First-principles data

Compound	Symmetry	System	Functional	Result
Mn₇BO₁₂	I4₁/acd, tetragonal	-	r²SCAN+U	volume magnetization μ_0M 1.65 T; spin polarization at E_F 100 %
MgGa₂Se₂S₂	R3̄m, rhombohedral	electrons	HSE06+SOC	absolute Seebeck coefficient S(T = 600 K) at doping level N = 1e+18 cm⁻³ -370 uV/K; absolute Seebeck coefficient S(T = 600 K) at doping level N = 1e+19 cm⁻³ -185 uV/K; absolute Seebeck coefficient S(T = 600 K) at doping level N = 1e+20 cm⁻³ -74 uV/K
ordered ZnSn₀.₅Si₀.₅As₂	I4̄2m, tetragonal	holes	HSE06+SOC	maximum S²σ/τ at 300 K 8.5 ×10¹⁰ W/(m K² s); maximum S²σ/τ at 600 K 33 ×10¹⁰ W/(m K² s); maximum S²σ/τ at 900 K 68 ×10¹⁰ W/(m K² s)
Ge	-	Sb–As defect pair (SbGe–AsGe)	HSE	binding energy of the complex (> 0 is attractive) for E_F at the VBM -0.42 eV; binding energy of the complex (> 0 is attractive) for E_F at midgap -0.42 eV; binding energy of the complex (> 0 is attractive) for E_F at the CBM 0.16 eV; binding energy of the complex (> 0 is attractive) for neutral defects 0.16 eV